DFT results

| Formula | Symmetry | System | Functional | Remark | Result |
|---|---|---|---|---|---|
| Rb2HPO3 | Pnma | - | DFT-r2SCAN | - | d$_{NN}$(H–P) 1.44 Å; d$_{NN}$(P–O) 1.52 Å; d$_{NN}$(Rb–O) 2.82 Å; d$_{NN}$(Rb–H) 2.97 Å |
| LaNi$_{2}$Ge | P6$_{3}$/mmc, no. 194 | - | DFT-r2SCAN | - | ε$_{1}$ at 633 nm -2.9; imaginary relative permittivity (2nk) at 633 nm 14 |
| ZnCdSe$_{2}$ | Pmc2$_{1}$, no. 26 | - | OFR2 | - | V/N 25.2 Å³ per atom |
| Cs$_{2}$PdPu$_{3}$O$_{12}$ | C2/m, no. 12 | - | DFT-HSE06 | - | calculated energy band gap 0.92 eV |
| Li$_{3}$BS$_{3}$ | Pnma, no. 62 | - | DFT-r2SCAN | - | electric field gradient V$_{zz}$ at B 2.72 ×10²¹ V/m²; quadrupole asymmetry parameter for boron 0.01; absolute value of eQV_zz/h at the boron nucleus 2.67 MHz; position of the highest-frequency peak in the boron NQR spectrum 1.34 MHz |
| BaAuZn | P-6m2 | - | DFT-r2SCAN | - | calculated energy band gap 0.00 eV |
| SrY$_{2}$Mg | P4mm, no. 99 | - | DFT-r2SCAN | - | V/N 35.1 Å³ per atom |
| La$_{2}$Pt$_{4}$Cu$_{3}$ | Cmce, no. 64 | - | r2SCAN with the coupling to phonons | - | γ (r2SCAN) 10.96 mJ/(mol K²) |
| NaHgBiS$_{4}$ | I$\bar{4}$, no. 82 | - | PET-MAD-S 1.6+D3(BJ) (machine-learned potential) | - | frequency of the lowest Γ-point optical mode (negative values denote imaginary frequencies) 32.63 1/cm |
| 1L-MoS$_{2}$ supported on NbS$_{2}$ | - | - | r2SCAN+rVV10 with HSE06 band edges | this method failed a lab check: a barrier's change between two contacts, against spectra | electron Schottky barrier 1.72 eV; hole Schottky barrier 0.358 eV |
| Ba$_{3}$Be$_{2}$[B$_{4}$O$_{9}$(OH)](BO$_{3}$) | Cm, no. 8 | - | DFT-r2SCAN | - | effective mass of electrons 0.70 m_0 |
| Ca$_{4}$SiN$_{4}$ | P2$_{1}$/c, no. 14 | (100) slab, terminated by Ca over N, from the bulk band edges | DFT-HSE06 | - | surface electron affinity 0.63 eV |
| Sc$_{2}$TeSe | P6$_{3}$/mmc, no. 194 | - | DFT-r2SCAN | - | phonon contribution to the basal-plane electrical resistivity at room temperature 37.20 μΩ-cm; 300 K lattice-scattering resistivity along c 91.45 μΩ-cm; λ$_{e}$-ph 0.194; electronic MFP λ$_{e}$ (T = 300 K) 8.657 nm |
| B$_{5}$P$_{2}$As$_{2}$Sb | R3m, no. 160 | - | DFT-PBEsol | - | ΔH$_{f}$ -0.03 eV per atom |
| FeRu3 | C2/m | - | DFT-r2SCAN | not the ground state | frequency of the lowest Γ-point optical mode (negative values denote imaginary frequencies) 105.6 1/cm |
| Ca$_{2}$BiNbO$_{6}$ | Cmc2$_{1}$, no. 36 | - | DFT-r2SCAN | - | max. EO coefficient r$_{ij}$ 2.14 pm/V; maximum n³r 14.9 pm/V; maximum n³r/ε with ε along the applied field 0.94 pm/V |